DFT results

A H monovacancy in C₁₅H₁₃F (Cc) (Wyckoff position 4a (0.3, 0.29, 0.17)) was studied in r²SCAN+rVV10 with HSE06 band edges, where its number of unpaired electrons in the 0 charge state equals 1 and its number of unpaired electrons in the -1 charge state equals 0.00.

β-Er(BH₄)₃ was studied in r²SCAN shifted to the HSE06 gap, where its direct absorption onset at α = 10 μm⁻¹ equals 6.14 eV, its direct absorption coefficient at 589 nm equals 0.00 per μm and its theoretical maximum power conversion efficiency of a 0.5 μm thick solar cell from direct absorption equals 0.0 %.

Within PBEsol0, Li2NaTaS4 (P-42m) is found to have a theoretical lowest direct bandgap of 4.959 eV.

ZrNbSe4 (C2/m) was studied in r²SCAN+rVV10, where its Zr 4d projected DOS at the Fermi level (states/eV per Zr atom) equals 0.44, its Nb 4d projected DOS at the Fermi level (states/eV per Nb atom) equals 1.23 and its Se 4p projected DOS at the Fermi level (states/eV per Se atom) equals 0.16.

Within RPA+ on HSE06's orbitals, Ga diffusing interstitially in ZnO (3+ charge state) (remark: In r2SCAN a form with the displaced host atom further from the guest, or the host further rearranged, lies up to 0.3 eV below the lowest compact form; this method missed its lab check) is found to have an E_m in the (0 0 1) plane of 1.49 eV.

Within r2SCAN meta-GGA, Fe₂RhCu (I4/mmm) is found to have an unscreened Drude plasma energy of 6.16 eV, a smallest eigenvalue of the unscreened plasma frequency tensor of 6.03 eV, a plasmonic FOM (−Re ε/Im ε) at 633 nm of 0.30, a solar absorptance α_s (opaque) of 36 %, a visible transmittance T_vis at a film thickness of 10 nm of 21 % and a width of the photon-energy range with hyperbolic dispersion of 0.00 eV.

TaP (I4₁md) was studied in DFT (PBEsol), where its formation energy per atom equals -1.0 eV per atom.

ScPdCoGa (F4̄3m) was studied in HSE06 hybrid DFT (remark: not the ground state; without LO-TO splitting), where its highest Γ-point phonon frequency equals 259 cm^-1.